cubic barium telluride (BaTe) (Pm3̄m); DD-r²SCANH; computed largest energy gap near the Fermi level: 1.852 eV; computed electronic gap between occupied and empty levels: 1.852 eV